Simulation summary

| Compound | Symmetry | System | Method | Remark | Result |
|---|---|---|---|---|---|
| TiZr2Pt | Ama2 | - | HSE06 hybrid DFT | - | calculated band gap 0.0 eV |
| PtTi3S8 | R-3m | - | r²SCAN + spin-orbit coupling | The undoped crystal's own electrons and holes change the coefficient by 10 μV/K or more up to 10¹⁹ per cm³ at 600 K and up to 10²⁰ at 900 K, and the second set's often at heavier doping and lower temperature too. Those values hang on the gap, and on giving electrons and holes the same relaxation time. r2SCAN usually makes a gap too narrow. HSE06 gives these bands a gap of 0.74 eV | Seebeck coefficient α at 300 K without doping 140 uV/K; Seebeck coefficient α at 600 K without doping 90 uV/K; Seebeck coefficient α at 900 K without doping 64 uV/K |
| Hf2TiTaN | P4/mmm | - | r2SCAN meta-GGA | - | mean atoms-in-molecules (AIM) charge on Hf 1.11 e; mean atoms-in-molecules (AIM) charge on Ti 1.15 e; mean atoms-in-molecules (AIM) charge on Ta -1.38 e; mean atoms-in-molecules (AIM) charge on N -2.00 e |
| C12H10O2S2 | P2_1/c | - | r²SCAN+rVV10 shifted to the HSE06 gap | - | optical absorption edge at 1 μm⁻¹ (direct transitions only) 3.90 eV; calculated optical absorption onset relative to E_g 0.10 eV; optical absorption edge at 10 μm⁻¹ (direct transitions only) 4.03 eV; direct absorption coefficient at 589 nm 0.00 per μm; photovoltaic efficiency limit of a 0.5 μm film from direct optical transitions 0.1 % |
| SrCaAg2 | Amm2 | - | r2SCAN meta-GGA | - | L* value 85; CIE 1976 a* coordinate 0.00; CIELAB yellow-blue coordinate b* 2; C* value in CIELAB color space 2 |
| BaZrN2 | P4/nmm | p-type carriers | HSE06 + spin-orbit coupling | - | Seebeck coefficient at 600 K and a carrier concentration of 1e+18 cm⁻³ 648 uV/K; Seebeck coefficient at 600 K and a carrier concentration of 1e+19 cm⁻³ 452 uV/K; Seebeck coefficient at 600 K and a carrier concentration of 1e+20 cm⁻³ 274 uV/K; Seebeck coefficient at 600 K and a carrier concentration of 1e+21 cm⁻³ 144 uV/K |
| Sr2Bi2Se5 | P-3m1 | - | r²SCAN+rVV10 | - | rms thermal displacement of Sr atoms parallel to c at 298 K 0.103 Å; r.m.s. amplitude of thermal vibration of Sr transverse to the c-axis at T = 298 K 0.093 Å; rms thermal displacement of Bi atoms parallel to c at 298 K 0.123 Å; r.m.s. amplitude of thermal vibration of Bi transverse to the c-axis at T = 298 K 0.111 Å; rms thermal displacement of Se atoms parallel to c at 298 K 0.107 Å; r.m.s. amplitude of thermal vibration of Se transverse to the c-axis at T = 298 K 0.099 Å |
| CaPd3In6 | P2_1/m | - | r2SCAN meta-GGA | - | E_form -0.5 eV/atom |
| MgZr5Ni6 | Immm | - | r2SCAN meta-GGA | - | ρλ along the worst axis 21.0 ×10⁻¹⁶ Ω m² |
| ZrSnF6 | P2/c | F vacancy, site 4g at 0.11 0.2 0.03 | r²SCAN+rVV10 with HSE06 band edges | further charges may be stable | number of unpaired electrons in the +1 charge state 0.00; number of unpaired electrons in the 0 charge state 1; number of unpaired electrons in the -1 charge state 0.00 |
| Cd3Zn3Se5Te | P3m1 | - | Stillinger-Weber (force field) | - | arithmetic mean of the Voigt and Reuss shear moduli 29.13 GPa; Young's modulus (Voigt–Reuss–Hill average) 75.28 GPa; C11 109.3 GPa; C12 43.99 GPa; C13 35.45 GPa; C33 96.62 GPa |
| YAsTe | Pnma | (102) surface | r2SCAN meta-GGA | may be polar | E_surf 0.7 J m-2 |
| monoclinic ZrO2 | P21/c | Mg on Zr's site next to N on O's site | PBE0 | - | (2+/3+) defect level above the top of the valence band 1.79 eV; (+/2+) defect level above the top of the valence band 2.52 eV; (0/+) defect level above the top of the valence band 2.75 eV; (3−/0) defect level above the top of the valence band 2.91 eV |
| InGeO3 | P-31m | - | r2SCAN meta-GGA | - | n(In 5s) per atom summed over filled states 0.5; indium 5s band centre (filled states only, valence band top at zero) -5.55 eV; n(In 5p) per atom summed over filled states 0.7; indium 5p band centre (filled states only, valence band top at zero) -3.99 eV; n(Ge 4s) per atom summed over filled states 0.8; germanium 4s band centre (filled states only, valence band top at zero) -7.43 eV |
| Sr3CrSb2O9 | P-3m1 | - | r²SCAN+U | - | n(O 2p) per atom summed over filled states 5.1; occupied O 2p band center relative to the Fermi level -5.23 eV |
| Mn2Fe3V(PO4)6 | R3 | - | r²SCAN+U | - | width of the fully spin-polarized energy window below the VBM 0.38 eV; spin splitting between the conduction band edges 0.03 eV |